First-principles data

Sc$_{3}$RhPd$_{2}$Sn$_{3}$ (space group P$\bar{6}$2m, No. 189) by r²SCAN => states at the Fermi level per eV per atom of its element (Sc 3d) 0.44, states at the Fermi level per eV per atom of its element (Rh 4d) 0.17, states at the Fermi level per eV per atom of its element (Pd 4d) 0.080, states at the Fermi level per eV per atom of its element (Sn 5s) 0.010, states at the Fermi level per eV per atom of its element (Sn 5p) 0.14
Lu$_{4}$B$_{3}$C$_{4}$ (space group P$\bar{1}$, No. 2) by r²SCAN => states at the Fermi level per eV per atom of its element (Lu 5d) 0.21, states at the Fermi level per eV per atom of its element (Lu 4f) 0.006, states at the Fermi level per eV per atom of its element (B 2p) 0.11, states at the Fermi level per eV per atom of its element (C 2p) 0.13
LiScPtIn (space group F$\bar{4}$3m, No. 216) by r²SCAN => states at the Fermi level per eV per atom of its element (Sc 3d) 1.29, states at the Fermi level per eV per atom of its element (Pt 5d) 0.26, states at the Fermi level per eV per atom of its element (In 5s) 0.021, states at the Fermi level per eV per atom of its element (In 5p) 0.81
cubic FeGe by r²SCAN => states at the Fermi level per eV per atom of its element (Fe 3d) 0.48, states at the Fermi level per eV per atom of its element (Ge 4s) 0.016, states at the Fermi level per eV per atom of its element (Ge 4p) 0.084
Ba2Pd6AgSb (space group C2/m) by r²SCAN => states at the Fermi level per eV per atom of its element (Ba 5d) 0.19, states at the Fermi level per eV per atom of its element (Pd 4d) 0.23, states at the Fermi level per eV per atom of its element (Ag 4d) 0.053, states at the Fermi level per eV per atom of its element (Sb 5s) 0.040, states at the Fermi level per eV per atom of its element (Sb 5p) 0.68
Sc$_{2}$SbTe (space group P6$_{3}$/mmc, No. 194) by r2SCAN+rVV10 => states at the Fermi level per eV per atom of its element (Sc 3d) 1.09, states at the Fermi level per eV per atom of its element (Sb 5s) 0.002, states at the Fermi level per eV per atom of its element (Sb 5p) 0.052, states at the Fermi level per eV per atom of its element (Te 5s) 0.002, states at the Fermi level per eV per atom of its element (Te 5p) 0.055
Ti$_{3}$NbN (space group C2/m, No. 12) by r²SCAN => states at the Fermi level per eV per atom of its element (Ti 3d) 1.05, states at the Fermi level per eV per atom of its element (Nb 4d) 1.04, states at the Fermi level per eV per atom of its element (N 2p) 0.057
Zr2NbSn (space group P4/mmm) by r²SCAN => states at the Fermi level per eV per atom of its element (Zr 4d) 0.68, states at the Fermi level per eV per atom of its element (Nb 4d) 1.13, states at the Fermi level per eV per atom of its element (Sn 5s) 0.010, states at the Fermi level per eV per atom of its element (Sn 5p) 0.13
Ga$_{2}$Hf$_{5}$N$_{3}$ (space group R$\bar{3}$m, No. 166) by r²SCAN => states at the Fermi level per eV per atom of its element (Ga 4s) 0.013, states at the Fermi level per eV per atom of its element (Ga 4p) 0.14, states at the Fermi level per eV per atom of its element (Hf 5d) 0.47, states at the Fermi level per eV per atom of its element (N 2p) 0.065
Ag$_{8}$P (space group I4/mmm, No. 139) by r²SCAN => states at the Fermi level per eV per atom of its element (Ag 4d) 0.046, states at the Fermi level per eV per atom of its element (P 3p) 0.74
TaSe$_{3}$ (space group P2$_{1}$/m, No. 11) by r2SCAN+rVV10 => states at the Fermi level per eV per atom of its element (Ta 5d) 0.15, states at the Fermi level per eV per atom of its element (Se 4p) 0.14
Zr$_{6}$NS (space group R32, No. 155) by r²SCAN => states at the Fermi level per eV per atom of its element (Zr 4d) 0.70, states at the Fermi level per eV per atom of its element (N 2p) 0.053, states at the Fermi level per eV per atom of its element (S 3p) 0.052